Calculated properties

Calculations on hole-type charge carriers in double perovskite La<sub>2</sub>O<sub>6</sub>TiZn with r2SCAN with spin–orbit coupling yield a thermopower at 300 K for a doping level of 1e+18 cm⁻³ of 605 μV K⁻¹, a thermopower at 300 K for a doping level of 1e+19 cm⁻³ of 410 μV K⁻¹, a thermopower at 300 K for a doping level of 1e+20 cm⁻³ of 240 μV K⁻¹ and a thermopower at 300 K for a doping level of 1e+21 cm⁻³ of 112 μV K⁻¹. With r2SCAN with spin–orbit coupling, we obtain for conduction electrons in B<sub>10</sub>Ba<sub>2</sub>O<sub>17</sub> [P-1, no. 2] a thermopower at 300 K for a doping level of 1e+18 cm⁻³ of -429 μV K⁻¹, a thermopower at 300 K for a doping level of 1e+19 cm⁻³ of -237 μV K⁻¹ and a thermopower at 300 K for a doping level of 1e+20 cm⁻³ of -87 μV K⁻¹. Calculations on hole-type charge carriers in AgSe<sub>3</sub>SrY [Cmcm, no. 63] with r2SCAN with spin–orbit coupling yield a thermopower at 300 K for a doping level of 1e+18 cm⁻³ of 449 μV K⁻¹, a thermopower at 300 K for a doping level of 1e+19 cm⁻³ of 261 μV K⁻¹, a thermopower at 300 K for a doping level of 1e+20 cm⁻³ of 124 μV K⁻¹ and a thermopower at 300 K for a doping level of 1e+21 cm⁻³ of 39 μV K⁻¹. With r2SCAN with spin–orbit coupling, we obtain for hole-type charge carriers in orthorhombic BiF<sub>3</sub> a thermopower at 300 K for a doping level of 1e+18 cm⁻³ of 742 μV K⁻¹, a thermopower at 300 K for a doping level of 1e+19 cm⁻³ of 544 μV K⁻¹, a thermopower at 300 K for a doping level of 1e+20 cm⁻³ of 345 μV K⁻¹ and a thermopower at 300 K for a doping level of 1e+21 cm⁻³ of 149 μV K⁻¹. Calculations on holes in Mg2TeO5 [C2/c] with r2SCAN with spin–orbit coupling yield a thermopower at 300 K for a doping level of 1e+18 cm⁻³ of 712 μV K⁻¹, a thermopower at 300 K for a doping level of 1e+19 cm⁻³ of 513 μV K⁻¹, a thermopower at 300 K for a doping level of 1e+20 cm⁻³ of 315 μV K⁻¹ and a thermopower at 300 K for a doping level of 1e+21 cm⁻³ of 123 μV K⁻¹. Calculations on holes in Ba4Ta2WO12 [R3m] with HSE06 with spin–orbit coupling yield a thermopower at 300 K for a doping level of 1e+18 cm⁻³ of 760 μV K⁻¹, a thermopower at 300 K for a doping level of 1e+19 cm⁻³ of 562 μV K⁻¹, a thermopower at 300 K for a doping level of 1e+20 cm⁻³ of 368 μV K⁻¹ and a thermopower at 300 K for a doping level of 1e+21 cm⁻³ of 186 μV K⁻¹. Calculations on conduction electrons in HgMg<sub>3</sub>S<sub>4</sub> [Pmn2<sub>1</sub>, no. 31] with HSE06 with spin–orbit coupling yield a thermopower at 300 K for a doping level of 1e+18 cm⁻³ of -330 μV K⁻¹, a thermopower at 300 K for a doping level of 1e+19 cm⁻³ of -149 μV K⁻¹ and a thermopower at 300 K for a doping level of 1e+20 cm⁻³ of -41 μV K⁻¹. Calculations on conduction electrons in Ag<sub>2</sub>BaF<sub>2</sub>Se<sub>2</sub>Sr [P4mm, no. 99] with r2SCAN with spin–orbit coupling yield a thermopower at 300 K for a doping level of 1e+18 cm⁻³ of -349 μV K⁻¹, a thermopower at 300 K for a doping level of 1e+19 cm⁻³ of -166 μV K⁻¹ and a thermopower at 300 K for a doping level of 1e+20 cm⁻³ of -48 μV K⁻¹.